r²SCAN+rVV10 predicts that Hg<sub>3</sub>Se<sub>2</sub>Cl<sub>2</sub> (I2<sub>1</sub>3, cubic) has a Bader partial charge averaged over Hg sites of 0.58 e, a Bader partial charge averaged over Se sites of -0.22 e and a Bader partial charge averaged over Cl sites of -0.65 e.